Simulation summary

[the Bethe-Salpeter equation (on r²SCAN's bands)] F5 Hf1 Rb1 [P21/c]: S_1 exciton binding energy (BSE) = 2.745 eV, energy of the lowest singlet exciton relative to the lowest triplet = 111.4 meV, splitting between the lowest singlet and the first non-dark singlet = 357 meV
[the Bethe-Salpeter equation (on r²SCAN's bands)] Rb12 Se19 Th6 [Cm]: S_1 exciton binding energy (BSE) = 0.991 eV, energy of the lowest singlet exciton relative to the lowest triplet = 289.7 meV, splitting between the lowest singlet and the first non-dark singlet = 659 meV, energy offset ΔE of the lowest optically bright exciton from the lowest singlet state = 677 meV
[the Bethe-Salpeter equation (on r²SCAN's bands)] arsenic(V) sulfide (As2S5) [Fdd2]: S_1 exciton binding energy (BSE) = 0.457 eV, energy of the lowest singlet exciton relative to the lowest triplet = 231.0 meV, splitting between the lowest singlet and the first non-dark singlet = 0.000 meV